Computed values

amorphous Si0.53Ba0.31B0.16O0.839N0.514 by r²SCAN+rVV10 (remark: a learned potential made the glass) => average bond length d_avg 2.208 Å, per-atom formation energy -2.309 eV per atom